{"formula": "RbVO₂", "sg": "I4̄2d, no. 122", "xc": "r2SCAN+U+rVV10", "density [g/cm³]": 4.20, "energy above competing phases [meV/atom]": 98}
{"formula": "CaPd₅Ge₃", "sg": "Cmcm, no. 63", "xc": "r2SCAN", "density [g/cm³]": 8.10, "cohesive energy [eV/atom]": 4.39, "states at Fermi level [per eV per atom]": 0.40}
{"formula": "BiSbSTe₂", "case": "nanosheet, 2L, parallel orientation, Te eclipsing Te", "xc": "PBE+D3(BJ)", "binding energy of the two layers [J/m²]": 0.245}
{"formula": "PtAs₂", "sg": "C2/c, no. 15", "xc": "PBE", "elastic Debye temperature [K]": 275.0, "experimental value": "PtAs2 (Pa-3): Debye temperature = 325 K (approximate)"}